Formula & Symmetry & Method & Result \\
\hline
IrAt3 & C2/m & r2SCAN+rVV10 shifted to the HSE06 gap & refractive index at long wavelengths 2.97; electronic permittivity 8.81; refractive index at 589 nm 3.81; birefringence at long wavelengths 0.187; birefringence at 589 nm 0.376; onset of direct absorption at 1 per μm 1.96 eV \\
Pt2CrS6 & C2/m & r2SCAN+rVV10 & elastic constant (C44) 38.1 GPa; elastic constant (C55) 9.8 GPa; elastic constant (C66) 4.6 GPa; elastic constant (C15) -1.8 GPa; elastic constant (C25) 12.7 GPa; elastic constant (C35) 9.7 GPa \\